Computed values

r2SCAN meta-GGA gives the O 1s core level of LaNiIrO₆ (No. 149) (reference: IrO2, in space group 136) an electron binding energy with the valence band edge Ev taken as zero of 528.36 eV, a core-electron binding energy shift (ΔCEBE) of -1.64 eV, an initial-state CLS of -1.82 eV and a BE shift due to core-hole screening of 0.18 eV.
HSE06 hybrid DFT predicts that the O 1s core level of Ba4HfTi3O12 (I4mm) has an electron binding energy with the valence band edge Ev taken as zero of 526.31 eV.
r2SCAN meta-GGA gives the Mg 2p core level of clinopyroxene MgGeO3 (C2/c) (reference: magnesium, in space group 194) an electron binding energy with the valence band edge Ev taken as zero of 48.13 eV, a core-electron binding energy shift (ΔCEBE) of -1.37 eV, an initial-state CLS of -3.81 eV and a BE shift due to core-hole screening of 2.44 eV.
r2SCAN meta-GGA predicts that the O 1s core level of Bi₂Si₃O₉ (No. 176) (reference: IrO2, in space group 136) has an electron binding energy with the valence band edge Ev taken as zero of 529.21 eV, a core-electron binding energy shift (ΔCEBE) of -0.79 eV, an initial-state CLS of -3.14 eV and a BE shift due to core-hole screening of 2.35 eV.